With r2SCAN with HSE06 band edges, we obtain for a substitutional nitrogen impurity at the oxygen site in zircon-type bismuth orthovanadate an E_ZPL (electron capture, initial charge 0) of 2.56 eV, a lattice reorganization energy λ (e⁻ capture, initial q = 0) of 1.01 eV, a mean phonon energy of the q → q − 1 electron-capture transition with q = 0 of 64 meV, a lower limit of the Huang-Rhys parameter for electron capture at q = 0 of 15.9, a classical electron capture barrier ΔEb (initial charge 0) of 0.59 eV and an emission maximum assuming radiative electron capture by a center of charge 0 of 1.55 eV. Calculations on InGa4P2Sb3 (R3m) (at 4 GPa) with DFT (PBEsol) yield a lowest optical phonon frequency at Γ (imaginary shown as negative) of 30.32 cm^-1. Calculations on Zn2LaCa2Ge2 (R-3m) with r2SCAN+rVV10 yield a calculated monolayer band gap of 0.00 eV. Calculations on rhombohedral PrAlO3(10-14)/monoclinic La2Si2O7(011), fit 2 with r2SCAN+rVV10 yield a work of interfacial separation of 1.12 J/m^2, a minimum atom–atom distance between film and substrate of 2.27 Å and an interface dipole of 2.13 eV. With r2SCAN+rVV10, we obtain for C12H15ClN2OS (P-1) a first-neighbor distance r(H–O) of 1.00 Å, a first-neighbor distance r(C–H) of 1.08 Å, a first-neighbor distance r(C–N) of 1.27 Å, a dNN(C–C) of 1.39 Å, a first-neighbor distance r(C–O) of 1.39 Å and a first-neighbor distance r(C–Cl) of 1.74 Å. With r2SCAN meta-GGA, we obtain for Sc5Co2Au (I4/mcm) a shear modulus G of 13.9 GPa, a Young's modulus of 39.4 GPa, a negative ratio of transverse to axial strain of 0.42, a crystallographic density Dx of 5.93 g/cm3, a bulk modulus of elasticity of 80.9 GPa and an elastic anisotropy index Aᵁ of 4.1. Calculations on ZnKAs (P63/mmc) (elements: metals) with r2SCAN+rVV10 yield an energy cost of the most favourable interchange of two atoms of different species of 2.73 eV. Calculations on RhFeCeSi2 (I-4m2) with r2SCAN meta-GGA yield an unscreened plasma frequency of 2.05 eV, a root-mean-square Fermi velocity of 1.95 ×10⁵ m/s, a ρ·λ of 26.0 ×10⁻¹⁶ Ω m², a lowest plasma frequency ωp of 1.79 eV, a Drude plasma energy (maximum over directions) of 2.48 eV and a product of resistivity and electron mean free path along the most favourable axis of 18.2 ×10⁻¹⁶ Ω m².